{"compound": "YScGaN3", "space_group": "P3m1", "method": "r2SCAN meta-GGA", "cell volume V (Z = 2) [Å³]": 141.1, "volume per atom [Å³]": 11.76}